Calculations on In5As3S3 (space group Cm) with r²SCAN+rVV10, under hydrostatic pressure yield a bulk modulus from hydrostatic compression of 39 GPa.
Calculations on TlO2H (space group Pmn21) with r²SCAN, under hydrostatic pressure yield a bulk modulus from hydrostatic compression of 103 GPa.